tetragonal Ag1 Cd2 Ga1 Se4 in No. 121, (001)-oriented surface, outermost layer a half layer of Cd, subsurface 2 Se, from the bulk band edges by HSE06 hybrid DFT -> surface EA 4.36 eV
Ca3BiAs in Pmmn by r2SCAN+rVV10 -> As rms displacement from equilibrium along a, ⟨u_a²⟩^(1/2), at 298 K 0.094 Å, u_rms(As) along b at 298 K 0.094 Å, rms displacement of As along c at 298 K 0.095 Å